WC run on KLaSe2 (P-3m1, trigonal) finished: cell volume = 128.1 Å³, number of formula units Z = 1
r2SCAN run on B2 ruthenium monosilicide finished: unit-cell volume (Z = 1) = 24.70 Å³
rVV10 run on SbTe (P-3m1, trigonal) finished: unit cell volume (Z = 6) = 406.6 Å³
PBE run on sodium orthotitanate (P-1, triclinic) finished: cell volume (Z = 2) = 254.0 Å³
Tersoff (force field) run on GeSi11 (Cm, monoclinic) finished: unit-cell volume (24 atoms) = 485.6 Å³
r2SCAN run on TaV3Ga2C2 (P3m1, trigonal) finished: volume of the conventional unit cell = 99.60 Å³, number of atoms in the cell = 8
B3LYP run on barium tellurite (P21/m, monoclinic) finished: volume of the conventional unit cell = 198.3 Å³, number of formula units Z = 2
r2SCAN+rVV10 run on C12H34B12N4 (P-1, triclinic) finished: unit-cell volume (Z = 1) = 507.8 Å³